{"compound": "Hf2RhCu3", "space_group": "P4mm", "method": "GGA-PBEsol", "density of electronic states g(E) within roughly 0.2 eV on either side of the Fermi level [states/eV per atom]": 0.515}
{"compound": "wurtzite BP", "space_group": "P63mc", "method": "r²SCAN", "total (electronic + ionic) dielectric constant": 8.8, "observed": "BP (cubic, F-43m): static permittivity 11 (298 K)"}
{"compound": "Mn2VGe", "space_group": "Fm-3m", "system": "j: 1.0, double counting: fixed, kelvin: 600", "method": "r2SCAN+DMFT at 600 K with J = 1 eV and a fixed double counting, paramagnetic", "paramagnetic DMFT band gap [eV]": 0.0, "maximum persistent local magnetic moment along one axis in the paramagnetic state (DMFT) [μB]": 2.29, "maximum root-mean-square z component of the instantaneous local moment in DMFT [μB]": 2.95}
{"compound": "Ca2Ni5O12", "space_group": "P-1", "method": "r2SCAN+U", "cell volume per atom [Å³/atom]": 11.2}